According to DFT-PBE, InAl3PSbAs2 (Amm2) has a unit-cell volume of 412.0 Å³ and a number of formula units Z of 2.

According to DFT (r2SCAN), PtSiSb (Pbca) has a unit cell volume of 468.2 Å³, a number of formula units Z of 8 and a volume per atom of 19.51 Å³.

At the r2SCAN+U level, Y2FeAlO6 (P21/c) shows a cell volume (20 atoms) of 215.6 Å³ and a volume per atom of 10.78 Å³.

At the WC level, CdMg3Se4 (Cm) shows a unit-cell volume of 437.2 Å³ and a number of atoms in the cell of 16.

At the PET-OMat-S (machine-learned potential) level, CaNi4O8 (R-3m) shows a unit-cell volume (hexagonal axes) of 473.1 Å³ and a number of atoms in the cell of 39.

At the HSE12s level, Cu2Au3Sn (Cmmm) shows a cell volume (12 atoms) of 200.9 Å³ and a volume per atom of 16.74 Å³.

At the r2SCANh level, TlAgZn7Be7S16 (Cm) shows a cell volume V (64 atoms) of 1142 Å³ and a volume per atom of 17.85 Å³.

According to DFT (r2SCAN), TaWMo (I4mm) has a unit cell volume of 98.34 Å³ and a number of atoms in the cell of 6.